Computed values

formula & space group & method & real part ε$_1$ of the complex permittivity for 633 nm light & imaginary part of the dielectric function at 633 nm \\
\hline
WMo6Cr & P4/mmm & DFT (r2SCAN) & 3.2 & 29 \\
SnInCu$_2$Se$_4$ & I$\bar{4}$2m & r2SCAN+rVV10 & 7.9 & 3.4 \\
BaPt3In2 & P6/mmm & DFT (r2SCAN) & -9.9 & 12 \\
Al$_8$Ni$_4$Hf & I4/mmm & DFT (r2SCAN) & -2.0 & 19 \\
Co$_2$ZrSc & P4/mmm & DFT (r2SCAN) & 11 & 17 \\
Ag$_3$MgSr$_2$ & Cm & DFT (r2SCAN) & -13 & 13 \\
In$_2$MoTi$_3$ & Cmmm & DFT (r2SCAN) & 11 & 28 \\
Rh$_{12}$SrB$_6$ & R$\bar{3}$m & DFT (r2SCAN) & -5.2 & 22 \\
Ba$_3$Si$_2$N$_2$ & P2$_1$/m & r2SCAN+rVV10 & 7.8 & 5.7 \\
Zn$_5$Au$_2$Ni & I4/mmm & DFT (r2SCAN) & -5.5 & 14 \\
NiZnGe & F-43m & DFT (r2SCAN) & -4.8 & 8.4 \\
La4SnTe2S & Imma & r2SCAN+rVV10 & 4.2 & 7.8 \\
Pt$_3$Mo & P4/mmm & DFT (r2SCAN) & -16 & 32 \\
Pd$_2$NbGe$_3$ & Pmc2$_1$ & DFT (r2SCAN) & 3.5 & 21 \\
RuSb4 & C2/c & r2SCAN+rVV10 & 21 & 20 \\
MgAu2Sn & Cmcm & DFT (r2SCAN) & -28 & 18 \\